Task: estimate the DFT-r2SCAN result for the (001) surface of DyBi2O4I (space group P4/mmm) (remark: may be polar).
Answer: E_surf 0.80 J m⁻²

Q: What does DFT-r2SCAN give for the (201) surface of Ta3Nb2Ru (space group C2/m)?
A: The E_surf is 2.75 J m⁻².

Task: estimate the r2SCAN+rVV10 result for the (001) facet of InTe2Se (space group P2_1/m) (terminated by Te over Te and In).
Answer: E_surf 0.21 J m⁻²

Task: estimate the DFT-r2SCAN result for the (110) surface of Ba3Ga4Si2 (space group C2/m) (16.2 Å film).
Answer: E_surf 0.83 J m⁻²

Q: What does DFT (LDA) give for the (20-21) facet of ScWSi (space group P-62m)?
A: The E_surf is 2.26 J m⁻².

Q: What does BEEF-vdW give for the (110) facet of V2FeGa (space group Ama2) (9.3 Å film) (remark: doubtful: it includes the strain energy of another functional's geometry)?
A: The E_surf is 2.43 J m⁻².

Task: estimate the DFT-PBEsol result for the (100) surface of Au2Zn3 (space group Fdd2) (6.9 Å film).
Answer: E_surf 0.83 J m⁻²

Q: What does r2SCAN+U+rVV10 give for the (011) facet of Ti(OH)4 (space group Fdd2)?
A: The E_surf is 0.56 J m⁻².